First-principles data

Within MS2, C4 K2 N4 Zn1 (space group Fd-3m) is found to have a unit cell volume of 1975 Å³ and a number of atoms in the cell of 88.